DFT results

Q: What does r²SCAN+U give for Cu6GdLa17O36 in C2/m, No. 12?
A: The unit-cell volume (Z = 2) is 1774 Å³.

Task: estimate the PBE result for antifluorite dipotassium selenide in Fm-3m, No. 225.
Answer: unit-cell volume (Z = 4) 463.2 Å³

Q: What does r²SCAN give for IrGaBa2O2 in P4/nmm, No. 129?
A: The unit-cell volume is 240.8 Å³, the number of formula units Z is 2 and the volume per atom is 20.07 Å³.

Task: estimate the r²SCAN+SOC result for dibarium nitride (Ba2N) in P4/nmm, No. 129.
Answer: unit-cell volume 271.7 Å³, number of formula units Z 2 and volume per atom 45.28 Å³

Task: estimate the r²SCAN+U result for Sr5Mn2O9 in Imm2.
Answer: unit-cell volume 446.1 Å³ and number of atoms in the cell 32

Task: estimate the r²SCAN+rVV10 result for CsRbWSe4 in P21/m.
Answer: unit-cell volume (14 atoms) 485.0 Å³ and volume per atom 34.64 Å³

Q: What does PET-OMat-S (machine-learned potential) give for Mo2WNb in Cmmm, No. 65?
A: The unit-cell volume is 131.6 Å³ and the number of atoms in the cell is 8.

Task: estimate the PET-OMat-S (machine-learned potential) result for Cd4RbP2As in R-3m, No. 166.
Answer: unit-cell volume (hexagonal axes, Z = 3) 644.9 Å³ and volume per atom 26.87 Å³

Q: What does r²SCAN give for SnPt2ZnSr in I-4m2, No. 119?
A: The unit-cell volume (Z = 2) is 214.7 Å³.

Task: estimate the PET-OMat-S (machine-learned potential) result for RuNi in R-3m, No. 166.
Answer: unit-cell volume (hexagonal axes) 150.2 Å³, number of atoms in the cell 12 and volume per atom 12.52 Å³

Task: estimate the HSE06 result for Al2Fe7 in P-3m1, No. 164.
Answer: unit-cell volume (9 atoms) 114.3 Å³

Task: estimate the PET-OMat-S (machine-learned potential) result for MoVHf2N4 in P4mm, No. 99 (remark: not the ground state).
Answer: unit-cell volume (Z = 1) 86.23 Å³ and volume per atom 10.78 Å³

Q: What does BEEF-vdW give for barium lutetium tantalate (Ba2LuTaO6) in Fm-3m, No. 225?
A: The unit-cell volume is 608.1 Å³, the number of atoms in the cell is 40 and the volume per atom is 15.20 Å³.

Q: What does OFR2 give for AgNi4Sc in F-43m, No. 216?
A: The unit-cell volume is 305.8 Å³, the number of formula units Z is 4 and the volume per atom is 12.74 Å³.

Task: estimate the r²SCAN result for YCo2RhSi2 in Imma.
Answer: unit-cell volume 338.2 Å³, number of atoms in the cell 24 and volume per atom 14.09 Å³

Q: What does r²SCAN+rVV10 give for MgNa2SiSe4 in I-4, No. 82?
A: The unit-cell volume (Z = 2) is 415.8 Å³.